When MgZn₃Ti₂O₈ (magnesium zinc titanium oxide) in P222₁ is calculated with DFT (r2SCAN), the theoretical density is 4.92 g/cm3, the decomposition energy ΔEd (compound minus competing phases) is 1 meV atom⁻¹ and the energy of cohesion is 5.31 eV/atom.

We ran DFT-LDA on fcc Ir and found that its K0 is 404 GPa. Measurements on it find a bulk modulus of 370 GPa (fcc).

When Sr₃RhSi (strontium rhodium silicide) in P4/nmm is calculated with DFT (r2SCAN), the E_form is -0.49 eV/atom.

When intermetallic Li₂NiCu₅ in F222 is calculated with DFT (r2SCAN), the volume is 11.5 Å^3/atom.